When Sr6LaMn(BO3)6 (#2) (temperature: 300, mass of: La, mass: 88.9) is calculated with Boltzmann equation in r2SCAN+U, with La's mass set to 88.9 (remark: without scattering by spins), the orientation-averaged phonon thermal conductivity at room temperature from the Boltzmann transport equation using r²SCAN+U and a modified mass for one element is 1.32 W/m·K, the largest principal value of the r2SCAN+U BTE lattice thermal conductivity tensor at room temperature after mass substitution on one element is 1.40 W/m·K, the r2SCAN+U BTE phonon thermal conductivity κph in the direction of poorest heat conduction at room temperature, with one element's atomic mass changed is 1.20 W/m·K, the κL,max/κL,min at room temperature with the mass of one element modified (r²SCAN+U, BTE) is 1.16, the average κL without isotope scattering at room temperature (r2SCAN+U BTE, one element's mass changed) is 1.33 W/m·K and the a-axis lattice thermal conductivity at room temperature (BTE, r2SCAN+U, atomic mass of one element modified) is 1.35 W/m·K.

When MgTi2O5 (C2/c) (temperature: 300, mass of: Mg, mass: 52.0) is calculated with Boltzmann equation in r2SCAN+U, with Mg's mass set to 52, the orientation-averaged phonon thermal conductivity at room temperature from the Boltzmann transport equation using r²SCAN+U and a modified mass for one element is 7.61 W/m·K, the largest principal value of the r2SCAN+U BTE lattice thermal conductivity tensor at room temperature after mass substitution on one element is 8.45 W/m·K, the r2SCAN+U BTE phonon thermal conductivity κph in the direction of poorest heat conduction at room temperature, with one element's atomic mass changed is 7.18 W/m·K, the κL,max/κL,min at room temperature with the mass of one element modified (r²SCAN+U, BTE) is 1.18, the average κL without isotope scattering at room temperature (r2SCAN+U BTE, one element's mass changed) is 7.68 W/m·K and the mean fractional linewidth ⟨Γ/ω⟩ at room temperature from the phonon BTE (r2SCAN+U, one element assigned a different mass) is 2.43 %.